First-principles data

Sr2TaNb4O9 (strontium tantalum niobium oxide) (P4/mmm) by r²SCAN => least plasma energy over polarisations 0.91 eV, ratio of the second-greatest to the greatest of the three principal plasma energies 1, share of sunlight that a flat surface absorbs 62 %, transmittance of daylight through a film 10 nm thick 48 %, plasmonic quality −ε1/ε2 at 633 nm 0.00, reflectance at 633 nm 31 %
CuZnS2 (copper zinc sulfide) (I-42d) by r²SCAN => least plasma energy over polarisations 3.43 eV, ratio of the second-greatest to the greatest of the three principal plasma energies 0.87, share of sunlight that a flat surface absorbs 52 %, transmittance of daylight through a film 200 nm thick 17 %, plasmonic quality −ε1/ε2 at 555 nm 0.00, reflectance at 555 nm 5 %